Computed values

- manganese nickel arsenide MnNiAs2 (P-3m1): r2SCAN, from the Fermi surface ⟨ω_p⟩ 4.60 eV